AM05 predicts that Ba2FeAgO6 (Fm-3m) (remark: not the ground state) has a unit-cell volume of 515.7 Å³ and a number of atoms in the cell of 40.
PBEsol gives tetragonal HgWO4 (I4_1/a, #88) a unit-cell volume (Z = 4) of 310.3 Å³ and a volume per atom of 12.93 Å³.
PBEsol predicts that monoclinic SrZn2InSi (C2, #5) has a unit-cell volume (10 atoms) of 206.6 Å³.
r2SCAN gives MnPt5Si (P4/mmm) a unit-cell volume (7 atoms) of 106.6 Å³.